K3WBr2Cl6 [C2/m] by r2SCAN+U+rVV10 => W spin moment magnitude (with SOC) 0.62 μB, net μ_spin (SOC) 0.95 μB per formula unit
ZnPtRh2O6 [Cmmm] by r²SCAN => Rh spin moment magnitude (with SOC) 0.29 μB, net μ_spin (SOC) 1.42 μB per formula unit
Zr4BN3 [Pm-3m] by r²SCAN => shear modulus 159 GPa, Young's modulus of elasticity 390 GPa
Al3BNP3 [Cm] by HSE12 => calculated electronic band gap 1.2 eV
lithium hexafluorohafnate [P-31m] by r²SCAN => rms vibrational amplitude of lithium in the c direction at 298 K 0.126 angstrom, square root of the mean-square displacement (MSD) of Li along an axis normal to c at 298 K 0.115 angstrom, rms vibrational amplitude of hafnium in the c direction at 298 K 0.068 angstrom, square root of the mean-square displacement (MSD) of Hf along an axis normal to c at 298 K 0.078 angstrom, rms vibrational amplitude of fluorine in the c direction at 298 K 0.103 angstrom, square root of the mean-square displacement (MSD) of F along an axis normal to c at 298 K 0.102 angstrom
Ga7P5As2 [R3m] by GGA-PBEsol (remark: doubtful) => orientationally averaged electronic relative permittivity εr,∞ 11.41, mean long-wavelength refractive index 3.378
In2Al3AsBi4 [R3m], in the In2Al3AsSb4 lattice by GGA-PBEsol => lowest zone-center optical phonon frequency (negative if imaginary) 14.18 cm-1
Ti4Pd3Al2 [C2/m] by r²SCAN => Ti–Pd nearest-neighbor distance 2.64 angstrom, Pd–Al nearest-neighbor distance 2.67 angstrom
Cu4AgZn8 [I4/mmm] by r²SCAN => free-carrier plasma energy without interband screening 5.72 eV, lowest principal unscreened plasma frequency 5.59 eV, energy of the lowest plasmon mode 12.54 eV, −Re(ε)/Im(ε) at a wavelength of 633 nm 0.79, solar absorptance of an opaque sample 25 %, visible light transmission (VLT) through a 10 nm film 15 %
Ca2PtSnO6 [P21/c], Ca vacancy by r2SCAN with HSE06 band edges (remark: further charges may be stable) => number of unpaired electrons in the -1 charge state 1, number of unpaired electrons in the -2 charge state 0.00
PdAsO4 [C2/c] by r²SCAN => ΔE_hull 116 meV atom⁻¹, cohesive energy Ec 3.87 eV atom⁻¹, density 4.57 g/cm3
C10H9ClN4S [P-1] by r2SCAN+rVV10 => shear modulus 4.0 GPa, Young's modulus of elasticity 10.8 GPa, Poisson's coefficient ν 0.34, density 1.54 g/cm3, B 9.6 GPa, universal elastic anisotropy (AU) 8.5